With DFT (r2SCAN), we obtain for stannite-type copper zinc silicon selenide a net moment per formula unit of 0.00 μB.
Calculations on Ga1 I2 In1 (Pmma) with rev-vdW-DF2 yield a net magnetic moment per f.u. of 0.00 μB.
Calculations on Ac1 O4 Ta1 (Cmc2_1) with r²SCANh yield a magnetic moment of 0.00 μB per formula unit.
With HSEsol, we obtain for Ac1 Cs1 Po2 (R3m) a total spin moment of 0.00 μB/formula unit.